Crystal  Space group  System  Theory  Result
Al$_6$V$_2$Ta$_3$  Cmmm  -  PBEsol+DMFT  electronic specific-heat coefficient γ 19.18 mJ/(mol K²)
TbRuGa3  Pm-3m  -  r2SCAN meta-GGA  energy above the convex hull 10 meV/atom; density of states at the Fermi level 0.34 per eV per atom; bare electronic specific heat coefficient γ 4.00 mJ/(mol K²); volumetric mass density 8.96 g/cm^3
IrCoRuW  Pmmm  -  PBEsol+DMFT  electronic specific-heat coefficient γ 5.092 mJ/(mol K²)
NiHfSi$_3$  P2/m  (100) in-plane biaxial strain of -1.6%  PBEsol+DMFT  electronic specific-heat coefficient γ 2.220 mJ/(mol K²)
GaCo$_4$Ge$_3$  R3  -  r2SCAN, harmonic, at constant volume  harmonic phonon specific heat C$_{ph}$ at 298 K using the r2SCAN functional 184.0 J/(mol K)
H-phase AlTi$_2$N  -  -  r2SCAN meta-GGA  constant-volume heat capacity at 50 K 4.8 J/(mol K); constant-volume heat capacity at 100 K 27.2 J/(mol K); constant-volume heat capacity at 200 K 62.4 J/(mol K); constant-volume heat capacity at 298 K 78.4 J/(mol K); constant-volume heat capacity at 600 K 93.6 J/(mol K); constant-volume heat capacity at 1000 K 97.6 J/(mol K)
Pd$_3$Cu$_3$Se$_8$  R$\bar{3}$m  -  r2SCAN meta-GGA  energy above the convex hull 24 meV/atom; cohesive energy of the solid 3.42 eV per atom; density of states at the Fermi level 0.60 per eV per atom; bare electronic specific heat coefficient γ 19.7 mJ/(mol K²); volumetric mass density 6.73 g/cm^3
Cr3Si-type RhNb$_3$  -  -  first-order quasi-harmonic phonons in HSE06 (with r2SCAN's k-mesh correction)  orientationally averaged CLTE at T = 300 K calculated with HSE06 5.4 ×10⁻⁶ K⁻¹; mean linear thermal expansion coefficient from 300 to 1000 K calculated with HSE06 5.6 ×10⁻⁶ K⁻¹; HSE06-calculated mean Grüneisen constant at 300 K 1.53; (∂P/∂T)_V at 300 K (HSE06) 3.58 MPa/K; Reuss bound on the bulk modulus at 300 K calculated with the HSE06 hybrid functional 219.2 GPa; specific heat at constant pressure at 300 K calculated with HSE06 96.0 J/(mol K)
AlB$_2$N$_2$P  I$\bar{4}$m2  -  r2SCAN meta-GGA  S at 298.15 K 53.676 J/(mol K)
YPdAs  Pnma  -  r2SCAN meta-GGA  energy above the convex hull 0.0 meV/atom; cohesive energy of the solid 5.00 eV per atom; density of states at the Fermi level 0.019 per eV per atom; bare electronic specific heat coefficient γ 0.12 mJ/(mol K²); volumetric mass density 7.78 g/cm^3
B$_3$As$_2$Sb  P3m1  -  r2SCAN meta-GGA  wavenumber of the lowest-lying optical phonon at the Brillouin zone centre (negative if imaginary) 103.1 cm-1; orientation-averaged linear thermal expansion coefficient α$_L$(300 K) 4.434 ×10⁻⁶ K⁻¹; linear thermal expansion coefficient perpendicular to the c axis at 300 K 4.590 ×10⁻⁶ K⁻¹; linear expansion coefficient α$_{∥c}$ at 300 K 4.122 ×10⁻⁶ K⁻¹; Grüneisen γ(300 K) 0.861; heat capacity at 300 K under constant pressure 106.74 J/(mol K)
PtEu$_2$H$_4$  I4/mmm  -  r2SCAN meta-GGA  energy above the convex hull 0.0 meV/atom; cohesive energy of the solid 3.52 eV per atom; density of states at the Fermi level 0.67 per eV per atom; bare electronic specific heat coefficient γ 11.13 mJ/(mol K²); volumetric mass density 8.88 g/cm^3; formation energy per atom including spin-orbit coupling -0.745 eV per atom